First-principles data

With r2SCAN, we obtain for monoclinic Pd4ScSb (C2/m, monoclinic) a formation energy per atom of -0.70 eV/atom.